Computed values

Task: estimate the r2SCAN result for intermetallic Co₅Al (space group No. 189).
Answer: total magnetic moment 8.43 μB per formula unit

Task: estimate the r2SCAN result for Sc2Mn3Co (space group C2/m).
Answer: total magnetic moment 2.36 μB per formula unit

Q: What does r2SCAN give for titanium indium boride (Ti₇In₂B₁₂) (space group No. 166)?
A: The total magnetic moment is 0.00 μB per formula unit.

Task: estimate the r2SCAN result for FeB-type MnB.
Answer: total magnetic moment 2.09 μB per formula unit